* rutile HfO2 in P42/mnm, F on O's site: DD-RSH-CAM (remark: further charges may be stable) charge-state transition level (+1/-1) referenced to the VBM 6.20 eV, charge-state transition level (+1/-1) under the CBM 0.67 eV
* alpha-CaF$_2$, La-on-Ca substitution paired with a Ca monovacancy: PBE0 (remark: at or just beyond a band edge in HSE06) charge-state transition level (-1/-2) referenced to the VBM 9.90 eV, charge-state transition level (-1/-2) under the CBM 0.32 eV
* BaLu$_2$O$_4$ in No. 62, Ce-on-Lu substitution, Wyckoff site 4c, atomic coordinates 0.07, 0.25, 0.39: r2SCAN with HSE06 band edges (remark: further charges may be stable) charge-state transition level (+1/0) referenced to the VBM 3.15 eV, charge-state transition level (+1/0) under the CBM 1.54 eV
* Sr$_2$ZrO$_4$ in No. 55, La-on-Sr substitution: r2SCAN with HSE06 band edges (remark: further charges may be stable) charge-state transition level (+1/0) referenced to the VBM 4.60 eV, charge-state transition level (+1/0) under the CBM 0.51 eV
* W2MoSe2S4 in P-6m2, Re on Mo's site: r2SCAN+rVV10 with HSE06 band edges charge-state transition level (+1/0) referenced to the VBM 1.42 eV, charge-state transition level (+1/0) under the CBM 0.06 eV
* beta-Ga2O3 in C2/m, Be on Ga's site next to Be on Ga's site: HSE charge-state transition level (0/-1) referenced to the VBM 1.17 eV, charge-state transition level (0/-1) under the CBM 3.01 eV, charge-state transition level (-1/-2) referenced to the VBM 1.60 eV, charge-state transition level (-1/-2) under the CBM 2.59 eV
* ordered Mg$_{0.5}$Cd$_{0.5}$Te in No. 115, Al-on-Mg substitution: r2SCAN+rVV10 with HSE06 band edges charge-state transition level (+1/0) referenced to the VBM 2.34 eV, charge-state transition level (+1/0) under the CBM 0.03 eV
* a-Ge–As–Se (20 at.% Ge, 30 at.% As and 50 at.% Se), holes trapped by the film itself, average over sites: r²SCAN (remark: the same calculation in HSE06 missed its lab check; a learned potential made the glass) charge-state transition level (+2/+1) referenced to the VBM 0.13 eV, charge-state transition level (+1/0) referenced to the VBM 0.04 eV, charge-state transition level (+2/0) referenced to the VBM 0.09 eV
* ScPSe$_3$S in No. 2, N-on-Se substitution, Wyckoff position 2i (0.12, 0.54, 0.79): r2SCAN+rVV10 with HSE06 band edges charge-state transition level (0/-1) referenced to the VBM 0.64 eV, charge-state transition level (0/-1) under the CBM 1.36 eV
* rock-salt CaS, Ca monovacancy: r2SCAN with HSE06 band edges charge-state transition level (-1/-2) referenced to the VBM 1.01 eV, charge-state transition level (-1/-2) under the CBM 2.40 eV
* RbNdMo$_2$O$_8$ in No. 60, Zr-on-Nd substitution: r2SCAN with HSE06 band edges (remark: further charges may be stable; 4f levels left out) charge-state transition level (+1/0) referenced to the VBM 4.32 eV, charge-state transition level (+1/0) under the CBM 0.82 eV
* ordered Mg$_{0.5}$Zn$_{0.5}$Se$_{0.5}$S$_{0.5}$ in No. 156, Se monovacancy: HSE (remark: further charges may be stable) charge-state transition level (+2/+1) referenced to the VBM 1.51 eV, charge-state transition level (+2/+1) under the CBM 1.35 eV, charge-state transition level (+1/0) referenced to the VBM 1.62 eV, charge-state transition level (+1/0) under the CBM 1.24 eV
* ScGeSbO$_6$ in No. 102, N-on-O substitution, Wyckoff site 4c, atomic coordinates 0.18, 0.18, 0.49: DD-RSH-CAM charge-state transition level (+1/0) referenced to the VBM 0.47 eV, charge-state transition level (+1/0) under the CBM 4.63 eV, charge-state transition level (0/-1) referenced to the VBM 3.24 eV, charge-state transition level (0/-1) under the CBM 1.87 eV
* Na$_3$BP$_2$ in No. 14, P monovacancy, Wyckoff 4e, x = 0.45, y = 0.06, z = 0.73: HSE (remark: further charges may be stable) charge-state transition level (+1/0) referenced to the VBM 1.82 eV, charge-state transition level (+1/0) under the CBM 0.79 eV, charge-state transition level (0/-1) referenced to the VBM 2.34 eV, charge-state transition level (0/-1) under the CBM 0.26 eV
* Hg$_3$BeTe$_4$ in No. 121, Hg monovacancy, site at 0 0 0, multiplicity 2, Wyckoff letter a: HSE (remark: further charges may be stable) charge-state transition level (+2/-2) referenced to the VBM 0.13 eV, charge-state transition level (+2/-2) under the CBM 0.73 eV
* AgCd$_2$AlS$_4$ in No. 121, In-on-Cd substitution: DD-RSH-CAM (remark: further charges may be stable) charge-state transition level (+1/0) referenced to the VBM 3.09 eV, charge-state transition level (+1/0) under the CBM 0.04 eV